{"formula": "Sr4InGa", "sg": "#2", "xc": "r2SCAN", "volume [A^3/atom]": 40.2}
{"formula": "Rb3WF6", "sg": "#128", "xc": "r2SCAN+U", "volume [A^3/atom]": 19.6}
{"formula": "Cs2HgCl", "sg": "#63", "xc": "PBEsol", "volume [A^3/atom]": 45.2}
{"formula": "dititanium oxide (Ti2O)", "sg": "#136", "xc": "r2SCAN+SOC", "volume [A^3/atom]": 12.2}